DFT results

AuSiAs (space group R3m) / DFT (r2SCAN) / magnetic moment 0.00 μB per formula unit
Cs2ZnPb (space group Cmcm, no. 63) / DFT (r2SCAN) / magnetic moment 0.00 μB per formula unit
Rb3ErV2O8 (space group P-3m1, no. 164) / r2SCAN+SOC (remark: not the ground state) / magnetic moment 2.95 μB per formula unit
Fe5Ni (space group P-3m1, no. 164) / revTPSS / magnetic moment 13.92 μB per formula unit
NpTe (space group Fm-3m, no. 225) / DFT (LDA) (remark: other calculations of this phase find no net moment) / magnetic moment 4.38 μB per formula unit
Ce5CuSn3 (space group P63/mcm, no. 193) / DFT (r2SCAN) / magnetic moment 6.98 μB per formula unit
CaIr3 (space group P-3m1, no. 164) / DFT (r2SCAN) (remark: the magnetic order is undecided) / magnetic moment 0.00 μB per formula unit
CeMg4NiAg4 (space group P4/m, no. 83) / DFT (r2SCAN) / magnetic moment 1.5 μB per formula unit
BaSrAsI (space group R3m) / DFT (r2SCAN) / magnetic moment 0.00 μB per formula unit
BaInReO6 (space group P-31c, no. 163) / r2SCANh / magnetic moment 0.00 μB per formula unit
Zr2CdN (space group Cmcm) / DFT (r2SCAN) / magnetic moment 0.00 μB per formula unit
RuCoCu2Al5 (space group Imm2) / MS-PBEl (remark: another spin order may be lower) / magnetic moment 1.65 μB per formula unit
NiPt (space group R-3m, no. 166) / DFT-PBE / magnetic moment 1.05 μB per formula unit
Ni5Mn3O12 (space group R-3, no. 148) / r2SCAN+U / magnetic moment 1.0 μB per formula unit
K3PdF6 (space group P21/c, no. 14) / DFT (r2SCAN) / magnetic moment 1.0 μB per formula unit
AgHgNO3 (space group Imm2, no. 44) / HSE06+D3 / magnetic moment 0.00 μB per formula unit
FeCo5 (space group Cmmm, no. 65) / DFT-PBEsol / magnetic moment 10.45 μB per formula unit
Ti4Al (space group Imma) / DFT (r2SCAN) / magnetic moment 0.00 μB per formula unit
Pu2Ni (space group P-62m, no. 189) / rVV10 (remark: not the ground state) / magnetic moment 11.07 μB per formula unit
CdInSbTe (space group R3m, no. 160) / HSE06+D3 / magnetic moment 0.00 μB per formula unit
Cs2TlAs7 (space group P212121, no. 19) / r2SCAN+rVV10 / magnetic moment 0.00 μB per formula unit
Ca7Ag16SnSe16 (space group P-3m1, no. 164) / r2SCANh / magnetic moment 0.00 μB per formula unit
MgVH4 (space group R-3m) / DFT-PBE / magnetic moment 0.98 μB per formula unit
Cu3BS3 (space group Cc) / DFT (r2SCAN) / magnetic moment 0.00 μB per formula unit
MnNiSn (space group F-43m, no. 216) / WC / magnetic moment 3.19 μB per formula unit
IrNi5 (space group C2/m, no. 12) / DFT-PBEsol (remark: doubtful) / magnetic moment 3.71 μB per formula unit
ZnSnBiSb (space group R3m, no. 160) / r2SCAN+rVV10 / magnetic moment 0.00 μB per formula unit
CsMnMoCl6 (space group F-43m, no. 216) / DFT-PBE / magnetic moment 0.00 μB per formula unit
BaFeSiO4 (space group P21, no. 4) / r2SCAN+U / magnetic moment 4.00 μB per formula unit
Sr2MgMoO6 (space group Fm-3m) / DFT (r2SCAN) / magnetic moment 0.00 μB per formula unit
Ba2TeF2 (space group I4/mmm, no. 139) / r2SCAN+rVV10 / magnetic moment 0.00 μB per formula unit
BaMgSn (space group P4/nmm, no. 129) / DFT-PBE / magnetic moment 0.00 μB per formula unit